{"compound": "amorphous Ga2O3", "system": "As on Ga's site, mean over sites, Fermi level at the valence band's top, against black As and α-Ga", "method": "r²SCAN", "remark": "the same calculation in HSE06 failed its lab check; a learned potential made the glass", "formation energy (charge +2) [eV]": -0.20, "formation energy (charge +1) [eV]": 1.75, "formation energy (charge 0) [eV]": 2.80, "formation energy (charge -1) [eV]": 6.53}